1. MgPd6Sb2 [P-62m, #189]: r2SCAN calculated band gap including spin-orbit coupling 0.00 eV
2. ordered Sn3AsTe0.5Se1.5 [C2/m, #12]: HSE06 calculated band gap including spin-orbit coupling 0.00 eV